DFT results

With HSE06, we obtain for Ru on In's site in amorphous InGaZnO4 (remark: this method missed its lab check; a learned potential made the glass; only 3 of 6 sites gave a value; often inside a band) a standard deviation over sites of the vertical level above valence band (charge +1 to 0) of 0.03 eV.

With HSE06, we obtain for Ce_Si in non-crystalline silicon-oxygen (33.3 at.% Si and 66.7 at.% O) (remark: this method missed its lab check; a learned potential made the glass; HSE06 spreads holes too much in silica; often inside a band) a standard deviation over sites of the vertical level above valence band (charge 0 to +1) of 0.09 eV.

Calculations on As_N in non-crystalline Si3N4 with HSE06 (remark: this method missed its lab check in oxides; a learned potential made the glass) yield a standard deviation over sites of the vertical level above valence band (charge +1 to 0) of 0.31 eV.

With HSE06, we obtain for Zn on La's site in amorphous La2O3 (remark: this method missed its lab check; a learned potential made the glass) a standard deviation over sites of the vertical level above valence band (charge 0 to -1) of 0.26 eV.

Calculations on Te on Si's site in amorphous Si4O5N2 with HSE06 (remark: this method missed its lab check in oxides; a learned potential made the glass; HSE06 spreads holes too much in silica) yield a standard deviation over sites of the vertical level above valence band (charge +2 to +1) of 0.61 eV and a standard deviation over sites of the vertical level above valence band (charge -1 to 0) of 0.57 eV.

Calculations on Br_O in non-crystalline titanium-oxygen (33.3 at.% Ti and 66.7 at.% O) with HSE06 (remark: this method missed its lab check; a learned potential made the glass; only 2 of 6 sites gave a value) yield a standard deviation over sites of the vertical level above valence band (charge -1 to 0) of 0.14 eV.

With HSE06, we obtain for S_O in non-crystalline tungsten-oxygen (25 at.% W and 75 at.% O) (remark: this method missed its lab check; a learned potential made the glass; only 3 of 6 sites gave a value) a standard deviation over sites of the vertical level above valence band (charge -1 to 0) of 0.36 eV.

With HSE06, we obtain for Bi_Hf in non-crystalline hafnium-silicon-oxygen (16.7 at.% Hf, 16.7 at.% Si and 66.7 at.% O) (remark: this method missed its lab check; a learned potential made the glass) a standard deviation over sites of the vertical level above valence band (charge +1 to 0) of 1.57 eV, a standard deviation over sites of the vertical level above valence band (charge 0 to -1) of 0.47 eV, a standard deviation over sites of the vertical level above valence band (charge -1 to 0) of 0.05 eV and a standard deviation over sites of the vertical level above valence band (charge -2 to -1) of 0.44 eV.